{"formula": "SrBi2O6", "sg": "P63/mcm", "case": "holes", "xc": "r²SCAN+SOC", "thermoelectric power (TEP) at 600 K with doping of 1e+18 per cubic centimetre [μV K⁻¹]": 760, "thermoelectric power (TEP) at 600 K with doping of 1e+19 per cubic centimetre [μV K⁻¹]": 561, "thermoelectric power (TEP) at 600 K with doping of 1e+20 per cubic centimetre [μV K⁻¹]": 365, "thermoelectric power (TEP) at 600 K with doping of 1e+21 per cubic centimetre [μV K⁻¹]": 181}
{"formula": "SrO2", "sg": "C2/c", "case": "electrons", "xc": "r²SCAN+SOC", "thermoelectric power (TEP) at 600 K with doping of 1e+18 per cubic centimetre [μV K⁻¹]": -662, "thermoelectric power (TEP) at 600 K with doping of 1e+19 per cubic centimetre [μV K⁻¹]": -464, "thermoelectric power (TEP) at 600 K with doping of 1e+20 per cubic centimetre [μV K⁻¹]": -269, "thermoelectric power (TEP) at 600 K with doping of 1e+21 per cubic centimetre [μV K⁻¹]": -102}
{"formula": "Ca[B(OH)4]2·2H2O", "sg": "P2/c", "case": "electrons", "xc": "r²SCAN+SOC", "thermoelectric power (TEP) at 600 K with doping of 1e+18 per cubic centimetre [μV K⁻¹]": -506, "thermoelectric power (TEP) at 600 K with doping of 1e+19 per cubic centimetre [μV K⁻¹]": -310, "thermoelectric power (TEP) at 600 K with doping of 1e+20 per cubic centimetre [μV K⁻¹]": -133}
{"formula": "BaP2O6", "sg": "P212121", "case": "electrons", "xc": "HSE06+SOC", "thermoelectric power (TEP) at 600 K with doping of 1e+18 per cubic centimetre [μV K⁻¹]": -489, "thermoelectric power (TEP) at 600 K with doping of 1e+19 per cubic centimetre [μV K⁻¹]": -294, "thermoelectric power (TEP) at 600 K with doping of 1e+20 per cubic centimetre [μV K⁻¹]": -122}
{"formula": "magnesium zirconium oxide MgZr₄O₉", "sg": "C2/m, monoclinic", "case": "holes", "xc": "HSE06+SOC", "remark": "The holes are so heavy that they may hop rather than move in bands, which the calculation assumes", "thermoelectric power (TEP) at 600 K with doping of 1e+18 per cubic centimetre [μV K⁻¹]": 716, "thermoelectric power (TEP) at 600 K with doping of 1e+19 per cubic centimetre [μV K⁻¹]": 518, "thermoelectric power (TEP) at 600 K with doping of 1e+20 per cubic centimetre [μV K⁻¹]": 322, "thermoelectric power (TEP) at 600 K with doping of 1e+21 per cubic centimetre [μV K⁻¹]": 142}
{"formula": "bis(thiourea) cadmium thiocyanate (Cd(CH₄N₂S)₂(SCN)₂)", "sg": "P1̄, triclinic", "case": "holes", "xc": "HSE06+SOC", "remark": "The holes are so heavy that they may hop rather than move in bands, which the calculation assumes", "thermoelectric power (TEP) at 600 K with doping of 1e+18 per cubic centimetre [μV K⁻¹]": 832, "thermoelectric power (TEP) at 600 K with doping of 1e+19 per cubic centimetre [μV K⁻¹]": 633, "thermoelectric power (TEP) at 600 K with doping of 1e+20 per cubic centimetre [μV K⁻¹]": 435, "thermoelectric power (TEP) at 600 K with doping of 1e+21 per cubic centimetre [μV K⁻¹]": 240}
{"formula": "Ag₂Mo₃Te₃O₁₆", "sg": "C2, monoclinic", "case": "electrons", "xc": "HSE06+SOC", "thermoelectric power (TEP) at 600 K with doping of 1e+18 per cubic centimetre [μV K⁻¹]": -678, "thermoelectric power (TEP) at 600 K with doping of 1e+19 per cubic centimetre [μV K⁻¹]": -480, "thermoelectric power (TEP) at 600 K with doping of 1e+20 per cubic centimetre [μV K⁻¹]": -283, "thermoelectric power (TEP) at 600 K with doping of 1e+21 per cubic centimetre [μV K⁻¹]": -96}
{"formula": "Mg₂CdSeS₂", "sg": "Cmc2₁, orthorhombic", "case": "electrons", "xc": "r²SCAN+SOC", "thermoelectric power (TEP) at 600 K with doping of 1e+18 per cubic centimetre [μV K⁻¹]": -405, "thermoelectric power (TEP) at 600 K with doping of 1e+19 per cubic centimetre [μV K⁻¹]": -215, "thermoelectric power (TEP) at 600 K with doping of 1e+20 per cubic centimetre [μV K⁻¹]": -72}
{"formula": "SnS2", "sg": "R-3m", "case": "holes", "xc": "r²SCAN+SOC", "thermoelectric power (TEP) at 600 K with doping of 1e+18 per cubic centimetre [μV K⁻¹]": 776, "thermoelectric power (TEP) at 600 K with doping of 1e+19 per cubic centimetre [μV K⁻¹]": 577, "thermoelectric power (TEP) at 600 K with doping of 1e+20 per cubic centimetre [μV K⁻¹]": 380, "thermoelectric power (TEP) at 600 K with doping of 1e+21 per cubic centimetre [μV K⁻¹]": 188}
{"formula": "CaGe(PO₄)₂", "sg": "C2/c, monoclinic", "case": "holes", "xc": "r²SCAN+SOC", "thermoelectric power (TEP) at 600 K with doping of 1e+18 per cubic centimetre [μV K⁻¹]": 722, "thermoelectric power (TEP) at 600 K with doping of 1e+19 per cubic centimetre [μV K⁻¹]": 524, "thermoelectric power (TEP) at 600 K with doping of 1e+20 per cubic centimetre [μV K⁻¹]": 329, "thermoelectric power (TEP) at 600 K with doping of 1e+21 per cubic centimetre [μV K⁻¹]": 154}
{"formula": "Bi2O2(SO4)", "sg": "C2/c", "case": "electrons", "xc": "HSE06+SOC", "thermoelectric power (TEP) at 600 K with doping of 1e+18 per cubic centimetre [μV K⁻¹]": -649, "thermoelectric power (TEP) at 600 K with doping of 1e+19 per cubic centimetre [μV K⁻¹]": -451, "thermoelectric power (TEP) at 600 K with doping of 1e+20 per cubic centimetre [μV K⁻¹]": -261, "thermoelectric power (TEP) at 600 K with doping of 1e+21 per cubic centimetre [μV K⁻¹]": -117}
{"formula": "ScAlCO", "sg": "P6₃mc, hexagonal", "case": "electrons", "xc": "HSE06+SOC", "thermoelectric power (TEP) at 600 K with doping of 1e+18 per cubic centimetre [μV K⁻¹]": -679, "thermoelectric power (TEP) at 600 K with doping of 1e+19 per cubic centimetre [μV K⁻¹]": -481, "thermoelectric power (TEP) at 600 K with doping of 1e+20 per cubic centimetre [μV K⁻¹]": -288, "thermoelectric power (TEP) at 600 K with doping of 1e+21 per cubic centimetre [μV K⁻¹]": -124}